Calculated properties

Within HSE03, SrCa2Zr3N6 in C2/m, monoclinic is found to have a volume of the unit cell (24 atoms) of 327.4 Å³.